Compound  Space group  Functional  Result
CoTa2S6  C2/m, #12  r²SCAN+rVV10  elastic constant C44 26.1 GPa; elastic constant C55 16.3 GPa; elastic constant C66 9.9 GPa; elastic constant C15 5.0 GPa; elastic constant C25 1.6 GPa; elastic constant C35 17.4 GPa
CsCl-type YTl  -  r2SCAN  elastic constant C11 73.5 GPa; elastic constant C12 54.2 GPa; elastic constant C44 34.5 GPa
GaSbO3  Cc  r2SCAN  elastic constant C46 -2.1 GPa
Sc2V3Si4  P2_1/c, #14  r2SCAN  elastic constant C46 -2.0 GPa